Simulation summary

AgPO3 in C2/m was studied in r2SCAN, where its mean distance d_avg of the 6 nearest atoms from the P site equals 1.714 Å.